Computed values

Compound  Symmetry  Case  Theory  Largest shift of a host atom [Å]
SrNiCuSi  P6̄m2  neutral interstitial copper (Cuᵢ), cell size N_atoms = 32  r²SCAN  0.800
MnTe₂S₆  C2/m  neutral interstitial fluorine atom (Fᵢ), cell size N_atoms = 27  r2SCAN+rVV10  1.349